DFT results

Crystal & Symmetry & Theory & Remark & Result \\
\hline
TaTeCl3 & P2/c, No. 13 & DFT (r2SCAN) & - & mass density 4.80 g/cm^3; E_compound − E_competing phases 22 meV per atom; atomisation energy per atom 4.06 eV/atom \\
Pd2Si3Ge & Pn-3m & DFT (r2SCAN) & - & mass density 6.187 g/cm^3; mean nearest-neighbour distance 2.526 Å; unit-cell parameter a 5.833 Å; ⟨d⟩ from the Pd site to its 8 NNs 2.526 Å \\
glassy IGZO (Zn:In:Ga = 55:24:21) & - & r2SCAN+rVV10 & a learned potential made the glass & ρ 5.78 g/cm^3 \\
CaPb3Se4 & Cmmm, No. 65 & r2SCAN+rVV10 & - & mass density 7.17 g/cm^3; E_compound − E_competing phases 15 meV per atom; atomisation energy per atom 3.86 eV/atom \\
ordered CdSe0.8S0.2 & P3m1, No. 156 & r2SCAN+rVV10 & - & mass density 5.45 g/cm^3; E_compound − E_competing phases 5 meV per atom; atomisation energy per atom 2.79 eV/atom \\
BeSiO3 & Ibam, No. 72 & DFT (r2SCAN) & - & mass density 2.69 g/cm^3; E_compound − E_competing phases 28 meV per atom; atomisation energy per atom 6.38 eV/atom \\
melt-quenched amorphous zirconium-titanium-nickel-boron (32 at.% Zr, 24 at.% Ti, 15 at.% Ni and 29 at.% B) & - & DFT (r2SCAN) & a learned potential made the glass & ρ 5.963 g/cm^3; formation energy relative to the pure elements -0.329 eV/atom \\
AlGe2P & Pmm2 & DFT (r2SCAN) & - & mass density 3.89 g/cm^3; E_compound − E_competing phases 32 meV per atom; atomisation energy per atom 4.02 eV/atom \\
LaThSc2Sb4 & R-3m, No. 166 & DFT (r2SCAN) & - & mass density 6.67 g/cm^3; E_compound − E_competing phases 24 meV per atom; atomisation energy per atom 4.72 eV/atom; electronic DOS g(EF) 0.30 per eV per atom \\
Hf3MoN6 & P1, No. 1 & DFT (r2SCAN) & - & mass density 9.62 g/cm^3; E_compound − E_competing phases 44 meV per atom; atomisation energy per atom 6.74 eV/atom \\
Ni2O(OH)2 & R-3m & r2SCAN+U+rVV10 & - & mass density 5.01 g/cm^3; E_compound − E_competing phases 15 meV per atom \\
Rb2CuCl4·2H2O & P4_2/mnm, No. 136 & DFT (r2SCAN) & - & mass density 2.94 g/cm^3 \\
CaAg2Te2 & P-3m1 & DFT (r2SCAN) & - & mass density 6.15 g/cm^3; E_compound − E_competing phases 16 meV per atom; atomisation energy per atom 3.29 eV/atom \\
RbAu3Te2 & P-3m1 & hybrid DFT (HSE06) & - & mass density 7.108 g/cm^3; mean nearest-neighbour distance 2.827 Å; ⟨d⟩ from the Te site to its 3 NNs 2.613 Å \\
MnPt3O6 & Cmmm, No. 65 & r2SCAN+U & - & mass density 10.69 g/cm^3; E_compound − E_competing phases -25 meV per atom \\
Ag3AsS4 & Pmn2_1, No. 31 & r2SCAN+rVV10 & - & mass density 5.01 g/cm^3; E_compound − E_competing phases 11 meV per atom; atomisation energy per atom 3.23 eV/atom \\
glassy Zr4N & - & DFT (r2SCAN) & a learned potential made the glass & ρ 6.43 g/cm^3 \\
Co2Sb2O5 & Pbam, No. 55 & r2SCAN+U+rVV10 & - & mass density 5.93 g/cm^3; E_compound − E_competing phases 131 meV per atom \\
AuCdIn & F-43m & DFT (r2SCAN) & - & mass density 10.15 g/cm^3; E_compound − E_competing phases -6 meV per atom; atomisation energy per atom 2.55 eV/atom; electronic DOS g(EF) 0.35 per eV per atom \\
Ta2FeCoPd4 & Cmmm & DFT (r2SCAN) & - & mass density 12.92 g/cm^3; mean nearest-neighbour distance 2.692 Å; unit-cell parameter a 5.391 Å; lattice parameter b 7.965 Å; lattice constant c 5.403 Å; ⟨d⟩ from the Pd site to its 12 NNs 2.738 Å \\
LiCuP & C2/m, No. 12 & DFT (r2SCAN) & - & mass density 4.04 g/cm^3; E_compound − E_competing phases 102 meV per atom; atomisation energy per atom 3.35 eV/atom; electronic DOS g(EF) 0.17 per eV per atom \\
Ba2La8Al2Sb2O3 & P4/mmm, No. 123 & r2SCAN+rVV10 & - & mass density 6.03 g/cm^3; E_compound − E_competing phases 17 meV per atom; electronic DOS g(EF) 0.55 per eV per atom \\
glassy germanium-arsenic-tellurium (39 at.% Ge, 29 at.% As and 32 at.% Te) & - & r2SCAN+rVV10 & a learned potential made the glass & ρ 5.286 g/cm^3; elastic modulus 34.598 GPa; average number of nearest neighbors per atom 3.117; bond length (mean) 2.585 Å; formation energy relative to the pure elements 0.088 eV/atom \\
Sc15RuW16N48 & P1, No. 1 & DFT (r2SCAN) & - & mass density 7.89 g/cm^3; atomisation energy per atom 6.33 eV/atom \\